First-principles data

InSrSe2 (P1, no. 1); r2SCAN+rVV10; electron effective mass at 18° from the a axis 0.18 m_e; electron effective mass at 17° from c* 0.34 m_e; me* at 5° from b 0.68 m_e
Ti2ZrN3 (I4/mmm, no. 139), -1.5% uniaxial strain along [110]; HSE06; near-Fermi-level density of states (DOS, window half-width ≈ 0.2 eV) 0.284 states/eV per atom
ScAgP2S6 (P-31c, no. 163), hole carriers; r2SCAN + spin-orbit coupling; Seebeck coefficient at room temperature and a carrier concentration of 1e+18 cm⁻³ 742 μV/K; Seebeck coefficient at room temperature and a carrier concentration of 1e+19 cm⁻³ 544 μV/K; Seebeck coefficient at room temperature and a carrier concentration of 1e+20 cm⁻³ 346 μV/K; Seebeck coefficient at room temperature and a carrier concentration of 1e+21 cm⁻³ 154 μV/K
Mo2K3O7Br (P63/mmc, no. 194); r2SCAN shifted to the HSE06 gap; threshold energy for direct absorption of 1 per micrometer 4.47 eV; computed E_onset − Eg 0.14 eV; threshold energy for direct absorption of 10 per micrometer 5.37 eV; optical absorption coefficient for vertical transitions at a wavelength of 589 nm 0.00 per μm; η_max of an ideal 0.5 μm thick solar cell (direct transitions only) 0.0 %
Sn2Pd4Ca3P2 (P-3m1, no. 164); r2SCAN; ωp 3.86 eV; root-mean-square Fermi velocity 7.15 ×10⁵ m/s; λ × ρ0 24.0 ×10⁻¹⁶ Ω m²; lowest plasma frequency ωp 0.89 eV; largest principal value of ωp 4.68 eV; ρλ product along the best axis 16.3 ×10⁻¹⁶ Ω m²
La3Ta2N6 (I4/mmm), (101) surface; r2SCAN; work function φ 2.45 eV
cubic ThN(100) on a tetragonal Ga2AsP(001) [zincblende (100)] substrate; r2SCAN+rVV10 (remark: this method failed a lab check: work of separation); ideal work of separation 1.99 J/m^2
NiRuSb6 (C2/m); r2SCAN; DOS at EF with SOC 0.014 per eV per atom
MgP4O11 (P21/c, no. 14), hole carriers; HSE06 + spin-orbit coupling (remark: The holes are so heavy that they may hop rather than move in bands, which the calculation assumes); Seebeck coefficient at 900 K and a carrier concentration of 1e+18 cm⁻³ 791 μV/K; Seebeck coefficient at 900 K and a carrier concentration of 1e+19 cm⁻³ 592 μV/K; Seebeck coefficient at 900 K and a carrier concentration of 1e+20 cm⁻³ 393 μV/K; Seebeck coefficient at 900 K and a carrier concentration of 1e+21 cm⁻³ 189 μV/K
B11 TiAu (P4/nmm), +3% biaxial strain in the (110) plane; WC; near-Fermi-level density of states (DOS, window half-width ≈ 0.2 eV) 0.553 states/eV per atom; average band velocity magnitude at EF 3.951 10⁵ m/s
YPS4 (P-1, no. 2), at 600 K; r2SCAN+rVV10; frequency at which the normalised accumulated lattice thermal conductivity reaches 50% 38 cm-1; frequency at which the normalised accumulated lattice thermal conductivity reaches 90% 132 cm-1
LiFeH2P2O6 (I-42d, no. 122); r2SCAN+U; occupation n_2p per O atom 5.1; normalized first moment of the occupied O 2p projected density of states about the VBM -2.58 eV
PdLa2CaO6 (P21/c, no. 14); r2SCAN; absolute value of eQV_zz/h at the lanthanum nucleus 62.9 MHz; position of the highest-frequency peak in the lanthanum NQR spectrum 13.4 MHz
Ti3TaAl2C2 (P3m1); r2SCAN; density of states at the Fermi energy 0.34 per eV per atom
MgGa2SiAs4 (I-42m), holes; r2SCAN + spin-orbit coupling; largest ratio of power factor to scattering time at room temperature 9.7 ×10¹⁰ W/(m K² s); largest ratio of power factor to scattering time at 600 K 35 ×10¹⁰ W/(m K² s); largest ratio of power factor to scattering time at 900 K 64 ×10¹⁰ W/(m K² s)
ordered Hg0.5Cd0.5Te(210) surface (Pna21, no. 33); r2SCAN+rVV10; valence band maximum below the vacuum level 5.42 eV
Zn2CuPd (Fm-3m, no. 225); SevenNet-0 (machine-learned potential) (remark: without LO-TO splitting); maximum zone-center phonon frequency (no LO-TO splitting) 165 cm-1
Li2B6O9F2 (Cc, no. 9), Vac_F, site 4a at 0.27 0.36 0.15; r2SCAN with HSE06 band edges (remark: further charges may be stable); E(+/0) - E_VBM 5.89 eV; donor ionization energy (+/0) 2.23 eV; acceptor ionization energy (0/−) 7.14 eV; E_CBM - E(0/−) 0.98 eV
Ba3Al2H6P6O18 (R-3, no. 148); r2SCAN; bulk modulus B0 68 GPa
BaCaGa4O8 (Imm2), holes; r2SCAN + spin-orbit coupling; largest ratio of power factor to scattering time at room temperature 9.3 ×10¹⁰ W/(m K² s); largest ratio of power factor to scattering time at 600 K 15 ×10¹⁰ W/(m K² s); largest ratio of power factor to scattering time at 900 K 16 ×10¹⁰ W/(m K² s)
MnSmCsBr6 (P312, no. 149); r2SCAN+U+rVV10; mean atomic volume 39.2 Å³ per atom
Ru5NbY2Si2 (P4/mbm, no. 127); r2SCAN; ΔHf -0.70 eV/atom
BeYbH4 (C2/c, no. 15); r2SCAN; avg. Bader charge (Yb) 1.57 e; avg. Bader charge (Be) 1.62 e; avg. Bader charge (H) -0.80 e
Sr2Pd4Ge3As (P-4m2); r2SCAN; density of states at the Fermi energy 0.44 per eV per atom
La2Ni4IrSn3 (P-4m2); r2SCAN; d(log moment)/d(log volume) 5.46; B 111 GPa
Mg2Cu3Si (P63/mmc), (10-10) surface, ending in Mg2Cu over 2 Cu; r2SCAN; surface formation energy 1.33 J/m^2
AgYSrTe3 (Pnma, no. 62), at 300 K; r2SCAN+rVV10; median mean free path of heat carriers 25 nm; median heat-carrier speed 1.6 km s⁻¹; median relaxation time of heat-carrying phonons 14 ps
L12 Ir3Sc, at 2 GPa; HISS+SOC; mean atomic volume 14.7 Å³ per atom
Ga2PtAgTi2 (P-6m2, no. 187); PBEsol; wavenumber of the lowest-lying optical phonon at the Brillouin zone centre (negative if imaginary) 83.11 cm-1
Mn2S3 (C2/m, no. 12); HSE06; computed single-spin-channel band gap 2.22 eV
Sr2LiSiO4F (P21/m, no. 11); HSE06; computed band-gap energy 6.73 eV
B-Ta2O5 (C2/c, no. 15), Gd_Ta; r2SCAN with HSE06 band edges (remark: further charges may be stable); relaxation energy for electron capture in charge state -1 1.37 eV; mean phonon energy of the q → q − 1 electron-capture transition with q = -1 53 meV; lower-bound Huang-Rhys factor for capture of an electron by the defect with charge -1 25.7; classical electron capture barrier ΔEb (initial charge -1) 0.84 eV; PL band maximum ħω_max for radiative capture of a CBM electron in charge state -1 2.15 eV